formula  space group  theory  result
C4H6F4O2  P21/c, no. 14  r2SCAN+rVV10  n(F 2p) per atom summed over filled states 5.3; occupied F 2p band centre relative to the VBM -4.63 eV
CaAu10Al2  Fmmm  r²SCAN  n(Au 5d) per atom summed over filled states 9.7; E_F-referenced center of mass of the occupied Au 5d partial DOS -4.75 eV; n(Al 3p) per atom summed over filled states 2.6; E_F-referenced center of mass of the occupied Al 3p partial DOS -4.68 eV
C8H3Cl2FN2  P21/c, no. 14  r2SCAN+rVV10  n(Cl 3p) per atom summed over filled states 5.0; occupied Cl 3p band centre relative to the VBM -2.96 eV; n(F 2p) per atom summed over filled states 5.3; occupied F 2p band centre relative to the VBM -5.83 eV
Cs2Rh3S4  Fmmm  r2SCAN+rVV10  n(Cs 5p) per atom summed over filled states 6.0; occupied Cs 5p band centre relative to the VBM -8.82 eV; n(Rh 4d) per atom summed over filled states 8.0; occupied Rh 4d band centre relative to the VBM -2.48 eV; n(S 3p) per atom summed over filled states 4.6; occupied S 3p band centre relative to the VBM -3.75 eV
BiSn4Te7  P-3m1, no. 164  r2SCAN+rVV10  n(Bi 6s) per atom summed over filled states 2.0; E_F-referenced center of mass of the occupied Bi 6s partial DOS -10.95 eV; n(Bi 6p) per atom summed over filled states 2.7; n(Sn 5s) per atom summed over filled states 1.7; E_F-referenced center of mass of the occupied Sn 5s partial DOS -6.65 eV; n(Sn 5p) per atom summed over filled states 2.2
La3Pt4Cu2  C2/m, no. 12  r²SCAN  n(La 5d) per atom summed over filled states 2.0; E_F-referenced center of mass of the occupied La 5d partial DOS -3.12 eV; n(La 4f) per atom summed over filled states 0.2; E_F-referenced center of mass of the occupied La 4f partial DOS -2.45 eV; n(Pt 5d) per atom summed over filled states 9.1; E_F-referenced center of mass of the occupied Pt 5d partial DOS -3.23 eV
YbFe2Ge2  I4/mmm, no. 139  r²SCAN  n(Yb 5d) per atom summed over filled states 2.1; E_F-referenced center of mass of the occupied Yb 5d partial DOS -4.00 eV; n(Yb 4f) per atom summed over filled states 13.7; E_F-referenced center of mass of the occupied Yb 4f partial DOS -0.35 eV; n(Fe 3d) per atom summed over filled states 6.7; E_F-referenced center of mass of the occupied Fe 3d partial DOS -2.71 eV
beta-K2SO4-type dirubidium tetrachlorocobaltate  -  r2SCAN+U+rVV10  n(Rb 4p) per atom summed over filled states 6.0; occupied Rb 4p band centre relative to the VBM -9.05 eV; n(Co 3d) per atom summed over filled states 7.2; occupied Co 3d band centre relative to the VBM -2.74 eV; n(Cl 3p) per atom summed over filled states 5.7; occupied Cl 3p band centre relative to the VBM -1.68 eV